We ran r2SCAN on zinc-blende GeSi (space group F-43m, cubic) and found that its mean Bader atomic volume of germanium is 23.4 Å³ and its mean Bader atomic volume of silicon is 19.2 Å³. We ran r2SCAN on Ca4CN4 (space group Pnma, orthorhombic) and found that its mean Bader atomic volume of calcium is 13.4 Å³, its mean Bader atomic volume of carbon is 7.3 Å³ and its mean Bader atomic volume of nitrogen is 19.9 Å³. We ran r2SCAN on the lanthanum iridium fluoride La4Ir2F (space group Fd-3m, cubic) and found that its mean Bader atomic volume of lanthanum is 29.4 Å³, its mean Bader atomic volume of iridium is 34.3 Å³ and its mean Bader atomic volume of fluorine is 16.2 Å³. We ran r2SCAN on the scandium indium telluride Sc5In2Te2 (space group Cmce, orthorhombic) and found that its mean Bader atomic volume of scandium is 13.6 Å³, its mean Bader atomic volume of indium is 35.1 Å³ and its mean Bader atomic volume of tellurium is 39.3 Å³. When the scandium nickel arsenide ScNi4As2 (space group P42/mnm, tetragonal) is calculated with r2SCAN, the mean Bader atomic volume of scandium is 10.8 Å³, the mean Bader atomic volume of nickel is 11.6 Å³ and the mean Bader atomic volume of arsenic is 17.4 Å³. When the thallium cadmium manganese chloride Tl2CdMnCl6 (space group R-3, rhombohedral) is calculated with r2SCAN+U+rVV10, the mean Bader atomic volume of thallium is 31.0 Å³, the mean Bader atomic volume of cadmium is 15.3 Å³, the mean Bader atomic volume of manganese is 10.9 Å³ and the mean Bader atomic volume of chlorine is 28.2 Å³. We ran r2SCAN on the Cu-Au-In compound Cu8Au4In (space group Pmm2, orthorhombic) and found that its mean Bader atomic volume of copper is 12.1 Å³, its mean Bader atomic volume of gold is 18.7 Å³ and its mean Bader atomic volume of indium is 20.3 Å³. We ran r2SCAN on Pt6Ca3SiB2 (space group R-3m, rhombohedral) and found that its mean Bader atomic volume of calcium is 12.6 Å³, its mean Bader atomic volume of platinum is 20.9 Å³, its mean Bader atomic volume of silicon is 16.2 Å³ and its mean Bader atomic volume of boron is 6.5 Å³.